Calculated properties

Crystal  Method  Result
Ge with 45% Si, doped with 10^19.5 cm⁻³ Ga and 10^20 cm⁻³ Sn, grown at 600 °C  HSE (25% exact exchange in Si, 33% in Ge)  acceptor ionization energy 0.0285 eV
GaP grown in a hydrogen ambient (10^−1 bar, 1000 °C, anion share 0.45) with Zn at a doping level of 10^18.8 cm⁻³ and given a post-growth anneal at 550 °C  HSE (33% exact exchange) with charged-cell correction  acceptor ionization energy 0.0474 eV
GaP, doped with 10^17.5 cm⁻³ C and 10^17.3 cm⁻³ S, grown at 1000 °C with anion share 0  Ours   (r2SCAN)  acceptor ionization energy 0.0392 eV; log10 dopant solubility [cm^-3] 16.99; supersaturation in energy terms 0.142 eV